orthorhombic SrRuO₃ [Pnma] was studied in r²SCAN, where its constant-pressure heat capacity at room temperature equals 104.5 J/(mol K), its specific heat c at room temperature equals 0.442 kJ/(kg K) and its Cel equals 1.0 J/(mol K).
monoclinic Ca₂Mg₃CdSb₄ [Cm] was studied in GGA-PBEsol, where its mean linear expansion coefficient α at room temperature equals 14.17 ppm/°C, its Grüneisen parameter at room temperature equals 1.288, its Cp at room temperature equals 242.1 J/(mol K) and its entropy at 298.15 K equals 383.8 J/(mol K).
Within r²SCAN, YAu6In [Pmm2] is found to have a hull distance of 41 meV per atom, a cohesive energy (E_coh) of 3.80 eV per atom, a total DOS at the Fermi energy of 0.32 per eV per atom, a bare linear specific-heat coefficient γb of 6.08 mJ/(mol K²), a calculated density of 15.1 g/cc and a formation energy with SOC of -0.421 eV per atom.
As measured, Sc2S3 (Fddd) has a standard entropy of 29.5 cal/(mol K) (298 K). monoclinic Sc₂S₃ [C2/c] was studied in PET-OMAD-S (machine-learned potential), where its min. optical phonon freq. at Γ (imag. as negative) equals 112.0 cm-1, its mean linear expansion coefficient α at room temperature equals 12.85 ppm/°C, its Grüneisen parameter at room temperature equals 1.259, its Cp at room temperature equals 113.95 J/(mol K) and its entropy at 298.15 K equals 131.30 J/(mol K).
Within r2SCAN+rVV10, rhombohedral Sr₄CaY₃Te₈ [R3̄m] is found to have a hull distance of 33 meV per atom, a cohesive energy (E_coh) of 4.51 eV per atom, a total DOS at the Fermi energy of 0.40 per eV per atom, a bare linear specific-heat coefficient γb of 15.0 mJ/(mol K²), a calculated density of 5.33 g/cc and a formation energy with SOC of -1.811 eV per atom.
hexagonal TiMn₆Si₆ [P6/mmm] was studied in r²SCAN, where its hull distance equals 36 meV per atom, its cohesive energy (E_coh) equals 4.39 eV per atom, its total DOS at the Fermi energy equals 0.30 per eV per atom, its bare linear specific-heat coefficient γb equals 9.2 mJ/(mol K²) and its calculated density equals 5.51 g/cc.
trigonal EuMn₂As₂ [P3̄m1] was studied in r²SCAN, where its hull distance equals 0.0 meV per atom, its cohesive energy (E_coh) equals 3.82 eV per atom, its total DOS at the Fermi energy equals 0.16 per eV per atom, its bare linear specific-heat coefficient γb equals 1.85 mJ/(mol K²) and its calculated density equals 6.16 g/cc.
Ti2NbAlB8 [P6/mmm] was studied in r²SCAN, where its hull distance equals 34 meV per atom, its cohesive energy (E_coh) equals 6.48 eV per atom, its total DOS at the Fermi energy equals 0.22 per eV per atom, its bare linear specific-heat coefficient γb equals 6.2 mJ/(mol K²) and its calculated density equals 4.80 g/cc.
CuAg2Ga8 [Immm] was studied in r²SCAN, where its hull distance equals 99 meV per atom, its cohesive energy (E_coh) equals 2.87 eV per atom, its total DOS at the Fermi energy equals 0.30 per eV per atom, its bare linear specific-heat coefficient γb equals 7.7 mJ/(mol K²) and its calculated density equals 7.10 g/cc.
Within r²SCAN, TlVO2(SO4)·3H2O [P21] is found to have a molar heat capacity at constant volume at 50 K of 61 J/(mol K), a molar heat capacity at constant volume at 100 K of 122 J/(mol K), a molar heat capacity at constant volume at 200 K of 203 J/(mol K), a molar heat capacity at constant volume at 298 K of 256 J/(mol K), a molar heat capacity at constant volume at 600 K of 338 J/(mol K) and a molar heat capacity at constant volume at 1000 K of 380 J/(mol K).
LaScSe3 [Pnma] was studied in r2SCAN+rVV10, where its molar heat capacity at constant volume at 50 K equals 44.5 J/(mol K), its molar heat capacity at constant volume at 100 K equals 88.0 J/(mol K), its molar heat capacity at constant volume at 200 K equals 113.0 J/(mol K), its molar heat capacity at constant volume at 298 K equals 119.0 J/(mol K), its molar heat capacity at constant volume at 600 K equals 123.5 J/(mol K) and its molar heat capacity at constant volume at 1000 K equals 124.0 J/(mol K).
Within r²SCAN, orthorhombic Ti₃Pd₂Al₃ [Immm] is found to have a hull distance of 36 meV per atom, a cohesive energy (E_coh) of 4.72 eV per atom, a total DOS at the Fermi energy of 0.52 per eV per atom, a bare linear specific-heat coefficient γb of 9.84 mJ/(mol K²) and a calculated density of 5.83 g/cc.
Within r²SCAN, orthorhombic Sc₃Si₅ [Fdd2] is found to have a hull distance of 31 meV per atom, a cohesive energy (E_coh) of 5.05 eV per atom, a total DOS at the Fermi energy of 0.34 per eV per atom, a bare linear specific-heat coefficient γb of 6.32 mJ/(mol K²) and a calculated density of 3.36 g/cc.
Within r2SCAN+rVV10, Si₀.₅₂La₀.₂₅Zr₀.₂₃O₁.₈₈ glass (remark: a learned potential made the glass) is found to have a S_vib at room temperature of 2.16 k_B per atom and a ZPVE of 83.6 meV per atom.
Within PBEsol+DMFT, monoclinic VSn₂PtS₈ [P2/m] is found to have a γ of 24.97 mJ/(mol K²).
tetragonal Ca₂MgNSb [P4/mmm] was studied in r²SCAN, where its min. optical phonon freq. at Γ (imag. as negative) equals 77.66 cm-1, its mean linear expansion coefficient α at room temperature equals 12.77 ppm/°C, its CTE perpendicular to c at room temperature equals 13.71 ppm/°C, its linear expansion coefficient α∥c at room temperature equals 10.89 ppm/°C, its Grüneisen parameter at room temperature equals 1.459 and its Cp at room temperature equals 113.30 J/(mol K).